Calculated properties

| compound | symmetry | method | remark | result |
|---|---|---|---|---|
| copper(I) tetraiodomercurate(II) | I-4 | hybrid DFT (HSE06) | - | total spin moment 0.00 μB/formula unit |
| Cu2HgSnSe2S2 | C2 | DFT (r2SCAN) | - | total magnetic moment per formula unit 0.00 μB |
| OsMg2H6 | Fm-3m | DFT (r2SCAN) | - | total spin moment 0.00 μB per formula unit |
| ZnBiO3 | R3 | r²SCAN+rVV10 | - | net magnetic moment 0.00 μB per formula unit |
| GaV3Ti2 | P63/mmc | DFT (r2SCAN) | - | magnetic moment per formula unit 0.00 μB |
| Nb3V5 | Cmmm | DFT (r2SCAN) | - | total spin moment 0.00 μB per formula unit |
| NaTh3PSe5 | Pmn21 | r²SCAN+rVV10 | - | net moment 0.00 μB/formula unit |
| CrCo7As24 | R-3 | DFT (r2SCAN) | the magnetic order is undecided | magnetic moment per formula unit 2.99 μB |